According to r2SCAN, monoclinic Ba3RuO6 (space group P2_1/c) has a highest spin moment in any atom-centred sphere of 1.05 μB and a ΔE (lowest non-altermagnetic order minus lowest altermagnetic order) of -20 meV per magnetic atom.